First-principles data

Sr3TeS2 [Immm] was studied in r2SCAN+rVV10, where its theoretical lowest direct bandgap including spin-orbit interaction equals 2.42 eV. PbAc2S4 [I-42d] was studied in r2SCAN+rVV10, where its theoretical lowest direct bandgap including spin-orbit interaction equals 2.31 eV. Within r2SCAN+rVV10, Cs₄AuBr₃ [Cmmm, orthorhombic] is found to have a theoretical lowest direct bandgap including spin-orbit interaction of 3.71 eV. Within r2SCAN+rVV10, K₇O₂I₃ [Cmmm, orthorhombic] is found to have a theoretical lowest direct bandgap including spin-orbit interaction of 1.57 eV. LaAuOTe [Cmme] was studied in r2SCAN, where its theoretical lowest direct bandgap including spin-orbit interaction equals 1.16 eV. Within r2SCAN, CrTh3N6 [Cmc21] is found to have a theoretical lowest direct bandgap including spin-orbit interaction of 1.85 eV. Pb₂AcPaS₆ [R3, rhombohedral] was studied in r2SCAN+rVV10, where its theoretical lowest direct bandgap including spin-orbit interaction equals 1.73 eV.